At the HSE level, Y substituting for Mg in akimotoite (MgSiO3) (R-3) (1 in 8) (remark: doubtful: it includes the strain energy of another functional's geometry) shows a substitution energy of 3.52 eV. According to r²SCAN + spin-orbit coupling, RbGeVTe3 (P21/m) has a V orbital moment for magnetization along the b axis of -0.010 Bohr magnetons. According to r²SCAN+rVV10, amorphous Ta72Ba28 oxide (remark: a learned potential made the glass) has a Cahill-Pohl minimum thermal conductivity at 300 K of 0.65 W m⁻¹ K⁻¹, a Cahill–Pohl κ_min(T → ∞) of 0.69 W m⁻¹ K⁻¹, a longitudinal sound velocity of 3.74 km/s and a transverse sound velocity v_t of 1.92 km/s. At the r²SCAN level, orthorhombic AlCrSe3 (Pnma) (at 600 K) shows a wavenumber below which modes carry 50% of the heat in a polycrystal with 100 nm grains of 64 1/cm and a wavenumber below which modes carry 90% of the heat in a polycrystal with 100 nm grains of 113 1/cm. At the r²SCAN level, tetragonal Ir2TiGa (I4/mmm) shows a stiffness coefficient c11 of 370 GPa, a stiffness coefficient c12 of 201 GPa, a stiffness coefficient c13 of 188 GPa, a stiffness coefficient c33 of 376 GPa, a stiffness coefficient c44 of 120 GPa and a stiffness coefficient c66 of 183 GPa. At the r²SCAN level, a (0 0 1)-oriented monoclinic ScZr4Te2Se6 surface (C2/m) shows a r²SCAN adsorption energy of H of -0.19 eV, a r²SCAN adsorption energy of N of -0.29 eV and a hydrogen adsorption energy minus nitrogen adsorption energy with the r2SCAN meta-GGA functional of 0.102 eV. At the HSE level, Ta2VO6 (C2/m) shows a calculated electronic band gap of 2.55 eV. According to r²SCAN, hexagonal Ho5Ni19P12 (P-62m) has a shear modulus of 77 GPa and a modulus of elasticity of 203 GPa. At the r²SCAN+rVV10 level, monoclinic C6H2Cl3OTl (C2/c) shows a shear modulus of 7.4 GPa, a modulus of elasticity of 19.1 GPa, a transverse contraction ratio of 0.28, a ρ of 3.42 g/cm^3, a modulus of hydrostatic compression of 14.3 GPa and a universal anisotropy index (5G_V/G_R + K_V/K_R − 6) of 0.83. According to r²SCAN+U, trirutile LiFe2F6 (P42nm) has an E_form of -2.74 eV per atom. At the r²SCAN level, hexagonal ScTa2B6 (P6/mmm) shows a product of resistivity and electron mean free path along the least favourable axis of 10.5 ×10⁻¹⁶ Ω m². According to HSE, AgCdGaTe3 (Cm) has a valence band complexity factor N_v*K* from HSE06 of 1.3, a hole mass m_h along the lowest-mass direction with the HSE06 hybrid functional of 0.13 m_e, a maximum effective mass of holes over all directions with the HSE06 hybrid functional of 1.93 m_e, a minimum vertical separation between the two highest valence bands near the VBM (HSE06) of 0.23 eV, an assured hole Fermi surface complexity factor (HSE06) of 1.3 and an assured hole DOS mass m_dh calculated with the HSE06 hybrid functional of 0.36 m_e.